First-principles data

DFT (LDA) run on ordered Cd0.5Mg0.5Se (R3m) finished: volume of the conventional unit cell (hexagonal axes, 12 atoms) = 314.7 Å³
DFT-PBE run on ErSCl (Pmmn) finished: unit-cell volume (6 atoms) = 181.6 Å³
DFT-PBEsol run on Mo1 Si2 (Pnma) finished: conventional cell volume = 167.3 Å³, number of atoms in the cell = 12, volume per atom = 13.94 Å³
r2SCAN+rVV10 run on As1 Te1 (Fm-3m) finished: conventional cell volume (8 atoms) = 202.8 Å³, volume per atom = 25.35 Å³